Calculations on Sr2CaTcO6 [I4/m] with PBEsol+DMFT yield an electronic specific heat coefficient Cel/T of 27.29 mJ/(mol K²). With PBEsol+DMFT, we obtain for the (110) surface of Fe3GaAl2 [P4/mmm] (8.1 Å film) an electronic specific heat coefficient Cel/T of 92.34 mJ/(mol K²). Calculations on TaVSn2 [I4mm] with PBEsol+DMFT yield an electronic specific heat coefficient Cel/T of 10.224 mJ/(mol K²). With PBEsol+DMFT, we obtain for NbAl3 [P6_3/mmc] an electronic specific heat coefficient Cel/T of 5.456 mJ/(mol K²). With PBEsol+DMFT, we obtain for Hf2FeCo6 [C2/m] (+1% (010) biaxial strain) an electronic specific heat coefficient Cel/T of 103.95 mJ/(mol K²). With PBEsol+DMFT, we obtain for CaRhCoP2 [I-4m2] (under +3% shear between [110] and [001]) an electronic specific heat coefficient Cel/T of 11.430 mJ/(mol K²). Calculations on Ba4TiRu3O12 [R-3m] (7.5 GPa) with PBEsol+DMFT yield an electronic specific heat coefficient Cel/T of 139.98 mJ/(mol K²). Calculations on YNi2Ga [P63/mmc] with PBEsol+DMFT yield an electronic specific heat coefficient Cel/T of 5.956 mJ/(mol K²).